Crystal & Symmetry & Functional & Result \\
\hline
cubic calcium titanate & - & DFT-PBEsol & cell volume V 57.01 Å³; number of formula units Z 1; volume per atom 11.40 Å³ \\
NbAl5 & R-3c & MS1 & unit cell volume (hexagonal axes, 36 atoms) 585.7 Å³ \\
α-cristobalite SiO2 & P43212 & MACE-MPA-0 (machine-learned potential) & conventional cell volume (12 atoms) 186.1 Å³ \\
monoclinic AgNiW$_2$O$_8$ & C2/c & PBE+U & unit cell volume 580.3 Å³; number of formula units Z 4 \\
Ba2ZrTiO6 & P4/mmm & SevenNet-0 (machine-learned potential) & volume of the conventional unit cell (10 atoms) 142.5 Å³ \\
trigonal WMoAl$_{10}$ & P312 & MACE-MPA-0 (machine-learned potential) & volume of the unit cell 181.7 Å³; number of formula units Z 1 \\
In2Ga2Se3Te & R3m & HSE06+D3(BJ) & volume of the unit cell (hexagonal axes) 648.9 Å³; number of formula units Z 3; volume per atom 27.04 Å³ \\
tetragonal La$_4$Y$_4$Sc & I4/mmm & DFT-PBEsol & conventional cell volume 572.5 Å³; number of atoms in the cell 18 \\
tetragonal WMoF$_6$ & P4/mmm & r2SCAN+U & unit cell volume 139.9 Å³; number of formula units Z 1 \\
orthorhombic GeSiO$_4$ & C222$_1$ & DFT-PBE & unit-cell volume 367.3 Å³; number of formula units Z 4 \\
monoclinic FeMoSi$_2$ & P2$_1$ & PET-OMat-S (machine-learned potential) & volume of the conventional unit cell 103.6 Å³; number of formula units Z 2 \\
C15 YFe$_2$ & - & DFT-PBE & volume of the unit cell 385.0 Å³; number of formula units Z 8 \\
monoclinic PtPdTe$_2$Se$_2$ & P2$_1$/c & DFT-PBEsol & unit cell volume (12 atoms) 257.7 Å³ \\
tetragonal Pb$_4$CGe$_3$ & P$\bar{4}$m2 & MACE-MPA-0 (machine-learned potential) & volume of the unit cell (Z = 1) 224.9 Å³; volume per atom 28.11 Å³ \\
tetragonal CuIn$_3$P$_2$S$_2$ & P$\bar{4}$m2 & DFT-HSE06 & unit-cell volume (8 atoms) 188.7 Å³ \\
trigonal ZrNb$_3$C$_4$ & P$\bar{3}$m1 & DFT-r2SCAN & unit cell volume 93.04 Å³; number of formula units Z 1; volume per atom 11.63 Å³ \\